First-principles data

HSE06 hybrid DFT run on LaYCuZn in F-43m finished: min. optical phonon freq. at Γ (imag. as negative) = 74.66 cm⁻¹
BEEF-vdW run on TiNb in Fd-3m finished: min. optical phonon freq. at Γ (imag. as negative) = 106.0 cm⁻¹
EAM (force field) run on TiFe5Co3 in Imm2 finished: min. optical phonon freq. at Γ (imag. as negative) = 83.25 cm⁻¹
SevenNet-0 (machine-learned potential) run on Ga5P4Sb in R3m finished: min. optical phonon freq. at Γ (imag. as negative) = 35.68 cm⁻¹
PET-OMAD-S (machine-learned potential) run on ScGa4AlSb6 in P3m1 finished: min. optical phonon freq. at Γ (imag. as negative) = 12.80 cm⁻¹
GGA-PBEsol run on LaSc3S4 in Pm-3m, biaxially strained by -1.5% in the (001) plane finished: min. optical phonon freq. at Γ (imag. as negative) = 88.52 cm⁻¹
MACE-MPA-0 (machine-learned potential) run on BaSrInAsO6 in F-43m finished: min. optical phonon freq. at Γ (imag. as negative) = -75.76 cm⁻¹
GGA-PBEsol run on spinel ZnGa2O4 in Fd-3m, -1.5% uniaxial strain along [110] finished: min. optical phonon freq. at Γ (imag. as negative) = 123.2 cm⁻¹
PET-MAD-S 1.6 (machine-learned potential) run on MoPAs in Cmc21 finished: min. optical phonon freq. at Γ (imag. as negative) = 137.9 cm⁻¹
GGA-PBEsol run on HfW2N3 in P21/m finished: min. optical phonon freq. at Γ (imag. as negative) = 109.8 cm⁻¹
HSE06 hybrid DFT run on chalcopyrite ZnGeP2 in I-42d, +1% biaxial strain in the (110) plane, other dimensions held finished: min. optical phonon freq. at Γ (imag. as negative) = 101.2 cm⁻¹
HSE06 hybrid DFT run on TaIr5 in Cmmm, (001) biaxial strain, ε_∥ = +1.5%, ε_⊥ = 0 finished: min. optical phonon freq. at Γ (imag. as negative) = 109.5 cm⁻¹
PET-MAD-S 1.6 (machine-learned potential) run on Sc4N3 in Pm-3m finished: min. optical phonon freq. at Γ (imag. as negative) = 252.9 cm⁻¹
MACE-MPA-0 (machine-learned potential) run on Rh2CoAl4 in R-3m finished: min. optical phonon freq. at Γ (imag. as negative) = 105.2 cm⁻¹
PET-MAD-S 1.6 (machine-learned potential) run on Au2CaSiS4 in Pmn21 finished: min. optical phonon freq. at Γ (imag. as negative) = 25.69 cm⁻¹
PET-OMat-S (machine-learned potential) run on ordered Sc0.5In0.25Al0.25N in R3m finished: min. optical phonon freq. at Γ (imag. as negative) = 105.5 cm⁻¹, directionally averaged lattice thermal conductivity κ_L at 300 K = 5.978 W/m·K, κ_ph(300 K) perpendicular to the c axis = 6.876 W/m·K, lattice thermal conductivity κ_L along c at 300 K = 4.183 W/m·K, Tr(κ_L)/3 at 300 K with zero isotopic mass variance = 5.980 W/m·K